Computed values

Formula & Space group & Case & Theory & Result \\
\hline
MnVF5 & Immm & - & r2SCAN+U & density 3.48 g/cm³ \\
anosovite-type Ta3N5 & - & at the r2SCAN geometry & LC-ωPBE & theoretical least direct gap 7.31 eV \\
Ra2NpO2(PO4)2 & C2/m & - & r2SCAN+U & electrons per atom (filled shells, Np 6d) 1.7; band centre from the valence band top (filled shells, Np 6d) -3.61 eV; electrons per atom (filled shells, Np 5f) 3.7; band centre from the valence band top (filled shells, Np 5f) -1.44 eV; electrons per atom (filled shells, P 3p) 1.1; band centre from the valence band top (filled shells, P 3p) -4.53 eV \\
SrAu10Ga2 & Fmmm & - & r²SCAN & mean interband ε2 from 800 to 2500 nm 58 \\
La6CBi2N & Fm-3m & - & r2SCAN+rVV10 & permittivity at 633 nm (ε1) 0.28; permittivity at 633 nm (ε2) 7.0 \\
InGa3Sb4 & C2 & - & r2SCAN+rVV10 & formation energy -0.20 eV per atom \\
Mg2GeS4 & I-42m & at 600 K & r²SCAN & median free path (heat carriers) 19 nm; median speed (heat carriers) 2.5 km/s; median lifetime (heat carriers) 7.5 ps \\
CrB-type SrSi & Cmcm & (001) surface, ending in half a plane of SrSi over SrSi & r²SCAN & tensile surface stress averaged over directions 0.9 N/m \\
C20H18I4N4O2 & P-1 & - & r2SCAN+rVV10 & gap slope with pressure -75.2 meV/GPa; theoretical gap slope with log volume 0.77 eV; theoretical least direct gap slope with log volume 0.72 eV; hydrostatic bulk modulus 10.3 GPa \\
Tb3GaO6 & Cmc21 & at a temperature of 600 K & r²SCAN & lattice thermal conductivity (a) 2.8 W/(m K); lattice thermal conductivity (b) 2.5 W/(m K); lattice thermal conductivity (c) 3.6 W/(m K) \\
lautite (CuAsS) & - & - & HSE06 + spin-orbit coupling & undoped conductivity over relaxation time (c, 300 K) 1.8e-05 ×10¹⁸ per Ω m s; undoped conductivity over relaxation time (c, 600 K) 0.014 ×10¹⁸ per Ω m s; undoped conductivity over relaxation time (c, 900 K) 0.17 ×10¹⁸ per Ω m s \\
Sc2CrAl3 & P63/mmc & - & r²SCAN & elastic constant (C11) 195 GPa; elastic constant (C12) 40.1 GPa; elastic constant (C13) 41.8 GPa; elastic constant (C33) 207 GPa; elastic constant (C44) 81.8 GPa \\